DFT results

TaMoSe4 (Pmma, #51) | r2SCAN+rVV10+SOC | density of electronic states g(E) within roughly 0.4 eV on either side of the Fermi level: 0.494 states/eV per atom
Ti2Se3Te (P-6m2, #187) | r2SCAN+D3(BJ) | density of electronic states g(E) within roughly 0.4 eV on either side of the Fermi level: 0.544 states/eV per atom